Computed values

Zr3O (R-3c), (11-23) surface, ending in half a plane of O over 3 Zr
functional: DFT (r2SCAN)
outward displacement of the outermost O atoms relative to the slab centre: -0.28 Å

Ga4ScTi2 (I4/mmm, no. 139), (101) slab, top layer 2 Ga, then Ti
functional: DFT (r2SCAN)
outward displacement of the outermost Ga atoms relative to the slab centre: -0.07 Å

AgCsO (I4/mmm, no. 139), (001) slab, top layer AgCsO, then AgCsO
functional: r2SCAN+rVV10
outward displacement of the outermost Cs atoms relative to the slab centre: 0.01 Å
outward displacement of the outermost Ag atoms relative to the slab centre: -0.07 Å
outward displacement of the outermost O atoms relative to the slab centre: -0.10 Å

CaIrO6Sn (P-31c, no. 163), (0001) slab, top layer a half layer of Ca, then 3 O
functional: DFT (r2SCAN)
outward displacement of the outermost Ca atoms relative to the slab centre: -0.53 Å

V2WO8 (Cm), (010) surface, ending in V2WO8 over V2WO8
functional: DFT (r2SCAN)
outward displacement of the outermost V atoms relative to the slab centre: -0.20 Å
outward displacement of the outermost W atoms relative to the slab centre: -0.01 Å

GaInO3 (R-3, no. 148), (10-11) slab, top layer O, then Ga
functional: DFT (r2SCAN)
outward displacement of the outermost O atoms relative to the slab centre: 0.10 Å

cubic Laves phase Al2Tm, (100) slab, top layer a half layer of Al, then Tm
functional: DFT (r2SCAN)
outward displacement of the outermost Al atoms relative to the slab centre: -0.09 Å

CCo2Ga2La2 (C2/m, no. 12), (100) slab, top layer Ga (out of CoGa), then Co (out of CoGa) and La
functional: DFT (r2SCAN)
outward displacement of the outermost Ga atoms relative to the slab centre: -0.29 Å